Calculated properties

With DFT-r2SCAN, we obtain for Al₇Pd₁₆Y₆ in Fm3̄m a formation energy relative to the convex hull of 4 meV/atom, an E_coh of 4.94 eV/atom, a density of states at the Fermi energy of 0.58 per eV per atom, a Sommerfeld constant without mass enhancement of 39.7 mJ/(mol K²) and a theoretical density of 8.01 g/cm^3.